DFT results

tetragonal Mg3MoPt12 in P4/mmm by r2SCAN => volume 15.2 Å³ per atom
rhombohedral GdHO in R-3m, biaxially strained by +3% in the (0001) plane by PBEsol => hole mass (harmonic mean over directions) 0.763 m_e, largest spin moment on one atom 6.778 μB, energy relative to the unstrained cell 16.49 meV/atom, mean in-plane stress, positive in tension 6.737 GPa
trigonal AgBr8Mn2Tl in P-3 by r2SCAN+U+rVV10 => volume 29.5 Å³ per atom
tetragonal strontium nitride fluoride in I41/amd by r2SCAN shifted to the HSE06 gap => refractive index at 589 nm (across c) 2.26, refractive index at 589 nm (along c) 2.44
trigonal zinc titanium nitride in P3m1 by HSE06 => computed band gap 2.20 eV
hexagonal europium disilicide in P6/mmm by r2SCAN => density 5.66 g/cm³; vs measured: EuSi2 (phase not stated): density 5.46 g/cm³ (298 K, tetragonal crystals)
tetragonal Al3As2CuSe2 in P-4m2 by HSE06 => computed band gap 2.03 eV
Sc2In3 in Fdd2 by r2SCAN => plasma frequency 3.04 eV, rms Fermi velocity 3.49 ×10⁵ m/s, resistivity times mean free path 19.6 ×10⁻¹⁶ Ω m², lowest plasma frequency 2.56 eV, highest plasma frequency 3.33 eV, resistivity times mean free path along best axis 15.7 ×10⁻¹⁶ Ω m²
RbC2O2 in C2/m by r2SCAN => mean on site force constant (Rb) 35 N/m, mean on site force constant (C) 766 N/m, mean on site force constant (O) 384 N/m
tetragonal HfNiTi2 in P4/mmm by HSE06 => volume 16.4 Å³ per atom
tetragonal GaRu3 in I4/mmm by MACE-MPA-0 (machine-learned potential) => lowest optical phonon at the zone centre (negative if imaginary) 44.24 cm⁻¹
cubic Ba4NaO12Sb3 in Im-3m, Sb-site Si (Si_Sb) by r2SCAN with HSE06 band edges (remark: further charges may be stable) => transition level above valence band (0/-1) 1.38 eV, transition level below conduction band (0/-1) 2.20 eV
orthorhombic K2PdSe2 in Immm by HSE06 => computed band gap 1.65 eV
hexagonal Ge3Ti5 in P63/mcm, spin-orbit: if heavy by phonons alone in r2SCAN, at 300 K => phonon-limited resistivity at 300 K 56.16 μΩ cm, mean free path of electrons at 300 K 4.4 nm; vs measured: resistivity 163.9 μΩ cm (298 K)
rhombohedral BiCrF6 in R-3 by r2SCAN+U => sizes of spin moments (with spin-orbit coupling, Cr) 2.41 μB, net spin moment (with spin-orbit coupling) 3.00 μB per formula unit
orthorhombic AgF5Mg2 in Cmcm, under biaxial strain of +2% in the (001) plane, other dimensions fixed by r2SCAN+D4 => computed smallest direct gap 2.794 eV